ferroelectric orthorhombic O$_2$Zr by G0W0@r2SCAN, with spin-orbit coupling where it matters, averaged at 300 K, over all directions => average effective mass of holes in one-shot GW 2.04 m_e